Calculated properties

K8Co3O8 in #12 by r2SCAN+U shifted to the HSE06 gap -> onset of direct absorption at 1 per μm 3.65 eV, calculated onset above band gap 0.56 eV, onset of direct absorption at 10 per μm 4.51 eV, direct absorption at 589 nm 0.00 per μm, efficiency of an ideal solar cell 0.5 μm thick by direct absorption 0.6 %
Cs2CeCl8 in #12 by r2SCAN+rVV10 shifted to the HSE06 gap -> onset of direct absorption at 1 per μm 3.32 eV, calculated onset above band gap 0.14 eV, onset of direct absorption at 10 per μm 3.71 eV, direct absorption at 589 nm 0.00 per μm, efficiency of an ideal solar cell 0.5 μm thick by direct absorption 2.1 %